Formula  Symmetry  Method  Result
orthorhombic Sr₂SnSeS₃  Ama2  r2SCAN+rVV10  n(Sn 5s) per atom summed over filled states 1.2; centre of gravity of the occupied Sn 5s states with respect to the top of the valence band -7.94 eV; n(Sn 5p) per atom summed over filled states 2.1; n(Se 4p) per atom summed over filled states 5.0; centre of gravity of the occupied Se 4p states with respect to the top of the valence band -1.39 eV; n(S 3p) per atom summed over filled states 5.0
orthorhombic Pd₇Cu₂Ag₃  Fmmm  DFT-r2SCAN  n(Pd 4d) per atom summed over filled states 9.4; occupied Pd 4d band center relative to the Fermi level -2.25 eV; n(Cu 3d) per atom summed over filled states 9.8; occupied Cu 3d band center relative to the Fermi level -1.97 eV; n(Ag 4d) per atom summed over filled states 9.8; occupied Ag 4d band center relative to the Fermi level -4.40 eV
KUOS2  P21/m  r2SCAN+rVV10  n(K 3p) per atom summed over filled states 6.0; centre of gravity of the occupied K 3p states with respect to the top of the valence band -12.93 eV; n(U 6d) per atom summed over filled states 2.0; centre of gravity of the occupied U 6d states with respect to the top of the valence band -3.43 eV; n(U 5f) per atom summed over filled states 2.7; centre of gravity of the occupied U 5f states with respect to the top of the valence band -1.45 eV
tetragonal Rb₂FeSbF₆  I4/mmm  r2SCAN+U  n(Rb 4p) per atom summed over filled states 6.0; centre of gravity of the occupied Rb 4p states with respect to the top of the valence band -11.29 eV; n(Fe 3d) per atom summed over filled states 6.1; centre of gravity of the occupied Fe 3d states with respect to the top of the valence band -3.28 eV; n(Sb 5s) per atom summed over filled states 1.8; centre of gravity of the occupied Sb 5s states with respect to the top of the valence band -7.49 eV
LiV(PO4)F  P-1  r2SCAN+U  n(V 3d) per atom summed over filled states 3.0; centre of gravity of the occupied V 3d states with respect to the top of the valence band -2.44 eV; n(P 3p) per atom summed over filled states 1.0; centre of gravity of the occupied P 3p states with respect to the top of the valence band -6.79 eV; n(O 2p) per atom summed over filled states 5.1; centre of gravity of the occupied O 2p states with respect to the top of the valence band -4.50 eV
cubic La₂ZnSi  Fm3̄m  DFT-r2SCAN  n(Si 3p) per atom summed over filled states 2.9; occupied Si 3p band center relative to the Fermi level -1.92 eV
orthorhombic ordered Hf₀.₅Ti₁.₅Ni  Cmcm  DFT-r2SCAN  n(Hf 5d) per atom summed over filled states 3.3; occupied Hf 5d band center relative to the Fermi level -1.86 eV; n(Ti 3d) per atom summed over filled states 2.9; occupied Ti 3d band center relative to the Fermi level -1.52 eV; n(Ni 3d) per atom summed over filled states 8.8; occupied Ni 3d band center relative to the Fermi level -2.66 eV
monoclinic La₈PtAg₂  C2/m  DFT-r2SCAN  n(Ag 4d) per atom summed over filled states 9.7; occupied Ag 4d band center relative to the Fermi level -5.14 eV
half-Heusler LuPtSb  -  DFT-r2SCAN  n(Sb 5s) per atom summed over filled states 1.5; centre of gravity of the occupied Sb 5s states with respect to the top of the valence band -10.45 eV; n(Sb 5p) per atom summed over filled states 3.6; centre of gravity of the occupied Sb 5p states with respect to the top of the valence band -3.86 eV
tetragonal Tl₅LaBr₈  I4̄  r2SCAN+rVV10  n(Br 4p) per atom summed over filled states 5.4; centre of gravity of the occupied Br 4p states with respect to the top of the valence band -1.79 eV
hexagonal Zr₂FeCo₃  P6₃/mmc  DFT-r2SCAN  n(Zr 4d) per atom summed over filled states 3.2; occupied Zr 4d band center relative to the Fermi level -2.42 eV; n(Fe 3d) per atom summed over filled states 6.7; occupied Fe 3d band center relative to the Fermi level -3.03 eV; n(Co 3d) per atom summed over filled states 7.8; occupied Co 3d band center relative to the Fermi level -2.39 eV
tetragonal MnFe₄Ir₁₅  P4/mmm  DFT-r2SCAN  n(Mn 3d) per atom summed over filled states 5.6; occupied Mn 3d band center relative to the Fermi level -2.87 eV; n(Fe 3d) per atom summed over filled states 6.5; occupied Fe 3d band center relative to the Fermi level -3.57 eV; n(Ir 5d) per atom summed over filled states 7.9; occupied Ir 5d band center relative to the Fermi level -3.51 eV
orthorhombic Pb₆MoO₆(BO₃)₂  Cmcm  r2SCAN+rVV10  n(Pb 6s) per atom summed over filled states 1.8; centre of gravity of the occupied Pb 6s states with respect to the top of the valence band -5.90 eV; n(Pb 6p) per atom summed over filled states 1.0; centre of gravity of the occupied Pb 6p states with respect to the top of the valence band -3.38 eV; n(Mo 4d) per atom summed over filled states 3.5; centre of gravity of the occupied Mo 4d states with respect to the top of the valence band -4.94 eV
orthorhombic Au₈Ga  Immm  DFT-r2SCAN  n(Au 5d) per atom summed over filled states 9.7; occupied Au 5d band center relative to the Fermi level -4.52 eV; n(Ga 4s) per atom summed over filled states 1.5; occupied Ga 4s band center relative to the Fermi level -6.55 eV; n(Ga 4p) per atom summed over filled states 2.4; occupied Ga 4p band center relative to the Fermi level -4.48 eV
tetragonal Y₃Cu₂Ga  P4/mmm  DFT-r2SCAN  n(Y 4d) per atom summed over filled states 2.2; occupied Y 4d band center relative to the Fermi level -2.04 eV; n(Cu 3d) per atom summed over filled states 9.7; occupied Cu 3d band center relative to the Fermi level -3.18 eV; n(Ga 4s) per atom summed over filled states 1.2; occupied Ga 4s band center relative to the Fermi level -6.42 eV
tetragonal Ni₈Ir  I4/mmm  DFT-r2SCAN  n(Ni 3d) per atom summed over filled states 8.8; occupied Ni 3d band center relative to the Fermi level -2.41 eV; n(Ir 5d) per atom summed over filled states 8.1; occupied Ir 5d band center relative to the Fermi level -3.80 eV
Hf2ZrPd9  P4/mmm  DFT-r2SCAN  n(Hf 5d) per atom summed over filled states 2.7; occupied Hf 5d band center relative to the Fermi level -4.36 eV; n(Zr 4d) per atom summed over filled states 2.8; occupied Zr 4d band center relative to the Fermi level -4.24 eV; n(Pd 4d) per atom summed over filled states 9.2; occupied Pd 4d band center relative to the Fermi level -4.36 eV
triclinic C₁₉H₁₆F₄O  P1̄  r2SCAN+rVV10  n(C 2p) per atom summed over filled states 2.7; centre of gravity of the occupied C 2p states with respect to the top of the valence band -5.13 eV; n(H 1s) per atom summed over filled states 0.7; centre of gravity of the occupied H 1s states with respect to the top of the valence band -5.26 eV; n(O 2p) per atom summed over filled states 4.1; centre of gravity of the occupied O 2p states with respect to the top of the valence band -5.09 eV
trigonal Zr₁₀GeBi₆  P3̄1m  DFT-r2SCAN  n(Bi 6s) per atom summed over filled states 1.6; occupied Bi 6s band center relative to the Fermi level -12.02 eV; n(Bi 6p) per atom summed over filled states 3.5; occupied Bi 6p band center relative to the Fermi level -3.82 eV
tetragonal Rb₂PoAt₆  I4/m  r2SCAN+rVV10  n(Rb 4p) per atom summed over filled states 6.0; centre of gravity of the occupied Rb 4p states with respect to the top of the valence band -10.54 eV; n(Po 6p) per atom summed over filled states 3.3; centre of gravity of the occupied Po 6p states with respect to the top of the valence band -3.84 eV; n(At 6p) per atom summed over filled states 5.3; centre of gravity of the occupied At 6p states with respect to the top of the valence band -1.25 eV
orthorhombic RhGeO₄  Cmmm  DFT-r2SCAN  n(O 2p) per atom summed over filled states 4.9; occupied O 2p band center relative to the Fermi level -4.23 eV
monoclinic MgAg₆Au₅  C2/m  DFT-r2SCAN  n(Ag 4d) per atom summed over filled states 9.9; occupied Ag 4d band center relative to the Fermi level -4.81 eV; n(Au 5d) per atom summed over filled states 9.8; occupied Au 5d band center relative to the Fermi level -4.46 eV
orthorhombic La₅Sc  Cmmm  DFT-r2SCAN  n(La 5d) per atom summed over filled states 2.4; occupied La 5d band center relative to the Fermi level -0.97 eV; n(La 4f) per atom summed over filled states 0.1; occupied La 4f band center relative to the Fermi level -0.61 eV; n(Sc 3d) per atom summed over filled states 1.5; occupied Sc 3d band center relative to the Fermi level -0.74 eV
triclinic C₈H₅N₄NaO₄  P1̄  r2SCAN+rVV10  n(H 1s) per atom summed over filled states 0.4; centre of gravity of the occupied H 1s states with respect to the top of the valence band -7.34 eV
rhombohedral CrHf₃Se₆  R3̄  DFT-r2SCAN  n(Cr 3d) per atom summed over filled states 4.9; occupied Cr 3d band center relative to the Fermi level -1.90 eV; n(Hf 5d) per atom summed over filled states 2.8; n(Se 4p) per atom summed over filled states 4.6; occupied Se 4p band center relative to the Fermi level -4.11 eV
SrCd2CoF8  P2/m  r2SCAN+U  n(Cd 4d) per atom summed over filled states 10; centre of gravity of the occupied Cd 4d states with respect to the top of the valence band -5.89 eV; n(Co 3d) per atom summed over filled states 7.1; centre of gravity of the occupied Co 3d states with respect to the top of the valence band -1.91 eV; n(F 2p) per atom summed over filled states 5.8; centre of gravity of the occupied F 2p states with respect to the top of the valence band -2.81 eV
orthorhombic Sc₂PdCuAl₄  Amm2  DFT-r2SCAN  n(Al 3p) per atom summed over filled states 2.4; occupied Al 3p band center relative to the Fermi level -3.19 eV
Ti5NbO12  C2/m  r2SCAN+U  n(Ti 3d) per atom summed over filled states 1.9; occupied Ti 3d band center relative to the Fermi level -5.92 eV; n(Nb 4d) per atom summed over filled states 2.5; occupied Nb 4d band center relative to the Fermi level -6.68 eV; n(O 2p) per atom summed over filled states 4.9; occupied O 2p band center relative to the Fermi level -5.37 eV
orthorhombic Mo₂Ni₃Si  Amm2  DFT-r2SCAN  n(Mo 4d) per atom summed over filled states 5.4; occupied Mo 4d band center relative to the Fermi level -2.67 eV; n(Ni 3d) per atom summed over filled states 8.8; occupied Ni 3d band center relative to the Fermi level -2.47 eV; n(Si 3p) per atom summed over filled states 2.9; occupied Si 3p band center relative to the Fermi level -5.27 eV
trigonal Ba₃Au₄Zn₂Al₂  P3̄m1  DFT-r2SCAN  n(Ba 5p) per atom summed over filled states 6.0; occupied Ba 5p band center relative to the Fermi level -13.99 eV; n(Au 5d) per atom summed over filled states 9.7; occupied Au 5d band center relative to the Fermi level -5.00 eV; n(Zn 3d) per atom summed over filled states 10; occupied Zn 3d band center relative to the Fermi level -7.65 eV
lithium formate monohydrate (CH₃LiO₃)  -  r2SCAN+rVV10  n(H 1s) per atom summed over filled states 0.5; centre of gravity of the occupied H 1s states with respect to the top of the valence band -5.58 eV; n(C 2p) per atom summed over filled states 2.0; centre of gravity of the occupied C 2p states with respect to the top of the valence band -5.21 eV; n(O 2p) per atom summed over filled states 4.9; centre of gravity of the occupied O 2p states with respect to the top of the valence band -2.58 eV
hexagonal Y₃PdZn₃Ge₂  P6̄2m  DFT-r2SCAN  n(Ge 4s) per atom summed over filled states 1.4; occupied Ge 4s band center relative to the Fermi level -8.81 eV; n(Ge 4p) per atom summed over filled states 3.5; occupied Ge 4p band center relative to the Fermi level -2.53 eV